- orthorhombic Hf₂O (Pnnm, no. 58): r²SCAN+D3(BJ) unit cell volume 90.49 Å³, number of formula units Z 2
- TiSn7O16 (Immm): r²SCAN conventional cell volume (Z = 2) 570.2 Å³
- orthorhombic Y₂Pd₂In (Cmmm, no. 65): r²SCAN cell volume V 225.2 Å³, number of formula units Z 2
- K3InU3S8 (R-3m): r²SCAN+rVV10 volume of the unit cell (hexagonal axes) 1241 Å³, number of atoms in the cell 45, volume per atom 27.57 Å³
- CaMg2Se3 (P-3m1): SCAN unit cell volume 132.8 Å³, number of atoms in the cell 6
- hexagonal Sc₃RuCoAl₃Ga (P6̄, no. 174): r²SCAN unit cell volume (Z = 1) 149.7 Å³
- cubic Rb₃NaMg₄F₁₂ (Im3̄m, no. 229): GGA-PBE unit cell volume 543.2 Å³, number of formula units Z 2
- cubic MnTiF₆ (Fm3̄m, no. 225): AM05 conventional cell volume (32 atoms) 498.8 Å³, volume per atom 15.59 Å³
- orthorhombic SiGe (Imm2, no. 44): GGA-PBE conventional cell volume (12 atoms) 265.1 Å³
- monoclinic In₆PAs₅ (Pm, no. 6): GGA-PBEsol cell volume (Z = 1) 331.1 Å³
- trigonal TaSn₄S₁₀ (P3̄m1, no. 164): rev-vdW-DF2 volume of the conventional unit cell (15 atoms) 333.4 Å³
- orthorhombic CePd₂Al₅ (Immm, no. 71): r²SCAN cell volume V 293.4 Å³, number of formula units Z 2, volume per atom 18.34 Å³